Simulation summary

* Ca$_{4}$ScS$_{5}$ in #139: r²SCAN absorption of a small sphere in water (400 to 700 nm) 1.2 μm²/μm³, absorption of a small sphere in water (700 to 1350 nm) 15 μm²/μm³
* Au$_{7}$Zn$_{5}$ in #12: r²SCAN absorption of a small sphere in water (400 to 700 nm) 19 μm²/μm³, absorption of a small sphere in water (700 to 1350 nm) 1.9 μm²/μm³
* Y3Ag4Sn2Si2 in Immm: r²SCAN absorption of a small sphere in water (400 to 700 nm) 13 μm²/μm³, absorption of a small sphere in water (700 to 1350 nm) 5.1 μm²/μm³
* MgGa$_{3}$ in #221: r²SCAN absorption of a small sphere in water (400 to 700 nm) 4.1 μm²/μm³, absorption of a small sphere in water (700 to 1350 nm) 0.79 μm²/μm³
* Y8PdGe3Te4 in R-3m: r2SCAN+rVV10 absorption of a small sphere in water (400 to 700 nm) 14 μm²/μm³, absorption of a small sphere in water (700 to 1350 nm) 6.2 μm²/μm³
* Sr$_{4}$Pt$_{2}$Zn$_{3}$ in #12: r²SCAN absorption of a small sphere in water (400 to 700 nm) 33 μm²/μm³, absorption of a small sphere in water (700 to 1350 nm) 6.6 μm²/μm³
* Rh$_{4}$Ge$_{3}$As in #6: r²SCAN absorption of a small sphere in water (400 to 700 nm) 11 μm²/μm³, absorption of a small sphere in water (700 to 1350 nm) 3.6 μm²/μm³
* Y$_{2}$IrSi$_{3}$ in #69: r²SCAN absorption of a small sphere in water (400 to 700 nm) 11 μm²/μm³, absorption of a small sphere in water (700 to 1350 nm) 6.2 μm²/μm³
* WNiIr$_{2}$ in #139: r²SCAN absorption of a small sphere in water (400 to 700 nm) 7.3 μm²/μm³, absorption of a small sphere in water (700 to 1350 nm) 4.3 μm²/μm³
* Ba$_{2}$MgAu$_{3}$Zn$_{4}$ in #115: r²SCAN absorption of a small sphere in water (400 to 700 nm) 24 μm²/μm³, absorption of a small sphere in water (700 to 1350 nm) 4.9 μm²/μm³
* CaPt$_{2}$Al$_{9}$ in #141: r²SCAN absorption of a small sphere in water (400 to 700 nm) 11 μm²/μm³, absorption of a small sphere in water (700 to 1350 nm) 2.9 μm²/μm³
* Ba3Mg2Bi2Sb2 in C2/m: r2SCAN+rVV10 absorption of a small sphere in water (400 to 700 nm) 7.3 μm²/μm³, absorption of a small sphere in water (700 to 1350 nm) 1.0 μm²/μm³